First-principles data

Task: estimate the HISS result for InTaO4 (Cmmm).
Answer: conventional cell volume (Z = 2) 145.6 Å³ and volume per atom 12.14 Å³

Task: estimate the HSE06+D3(BJ) result for HfZrTiTe6 (P312).
Answer: volume of the conventional unit cell (9 atoms) 241.6 Å³

Q: What does PBE give for B2 TaRu?
A: The volume of the conventional unit cell (Z = 1) is 31.91 Å³.

Task: estimate the BEEF-vdW result for α-BaZn2As2.
Answer: unit cell volume 485.8 Å³ and number of formula units Z 4

Task: estimate the r2SCAN+rVV10 result for Ni5Ga2Te4 (P-3m1).
Answer: cell volume (11 atoms) 194.0 Å³

Task: estimate the r2SCAN+rVV10 result for TiNb8Ga8Sb7 (P4mm).
Answer: unit cell volume 455.5 Å³ and number of formula units Z 1

Q: What does LDA give for beta-tridymite SiO2 (P63/mmc)?
A: The unit-cell volume (12 atoms) is 200.8 Å³.

Task: estimate the PET-OMat-S (machine-learned potential) result for Cu3As (Pm-3m).
Answer: cell volume V 94.51 Å³, number of formula units Z 1 and volume per atom 23.63 Å³

Q: What does optB86b-vdW give for USn (P4/mmm)?
A: The volume of the conventional unit cell is 47.26 Å³, the number of atoms in the cell is 2 and the volume per atom is 23.63 Å³.

Q: What does PBEsol+D3(BJ) give for PbCd5Te2S4 (P1)?
A: The unit cell volume is 330.6 Å³ and the number of atoms in the cell is 12.

Q: What does PBEsol give for SiAs2O7 (P63/m)?
A: The cell volume (Z = 2) is 261.4 Å³.

Task: estimate the LDA result for In2GaAlAs2N2 (Pm).
Answer: cell volume V 145.0 Å³ and number of formula units Z 1